First-principles data

1. Li2Tl2US4 (C2/m): r2SCAN cell volume (Z = 2) 424.3 Å³
2. La2ScAlO6 (P-6m2): r2SCAN+D3(BJ)-ATM cell volume 175.3 Å³, number of atoms in the cell 10